Measured properties

Measurements on Na (possibly part bcc, part hcp after low-temperature martensitic transformation) yield a Sommerfeld coefficient of 1.37 mJ/(mol K²).

Measurements on Pt0.68Fe0.32 (possible contribution from magnetic inhomogeneities) yield a Sommerfeld coefficient of 9 mJ/(mol K²).

By experiment, one obtains for UBe13 (low-temperature C/T, heavy-electron) a Sommerfeld coefficient of 1100 mJ/(mol K²).

Measurements on La0.8Sr0.2CoO3 (perovskite, approximate value) yield a Sommerfeld coefficient of 45 mJ/(mol K²).

Measurements on Nb (normal state) yield a Sommerfeld coefficient of 8.46 mJ/(mol K²).

By experiment, one obtains for Nb0.1Mo0.9 (bcc) a Sommerfeld coefficient of 1.67 mJ/(mol K²).

By experiment, one obtains for SmOs4Sb12 a Sommerfeld coefficient of 819 mJ/(mol K²).

Measurements on Nb0.982O0.018 (oxygen dissolved in Nb wire) yield a Sommerfeld coefficient of 6.86 mJ/(mol K²).

By experiment, one obtains for URu2Si2 a Sommerfeld coefficient of 120 mJ/(mol K²).

By experiment, one obtains for Re (hcp) a Sommerfeld coefficient of 2.35 mJ/(mol K²).

Measurements on Ti0.25Nb0.75 yield a Sommerfeld coefficient of 10.22 mJ/(mol K²).

Measurements on Cs yield a Sommerfeld coefficient of 3.23 mJ/(mol K²).

By experiment, one obtains for Cu a Sommerfeld coefficient of 0.6817 mJ/(mol K²).

By experiment, one obtains for Ta a Sommerfeld coefficient of 6.15 mJ/(mol K²).

Measurements on CeCu2Si2 (approximate) yield a Sommerfeld coefficient of 1000 mJ/(mol K²).

By experiment, one obtains for CeCoIn5 (P4/mmm, HoCoGa5 type, C/T at Tc in zero field, not fully developed, 2.3 K) a Sommerfeld coefficient of 300.3 mJ/(mol K²).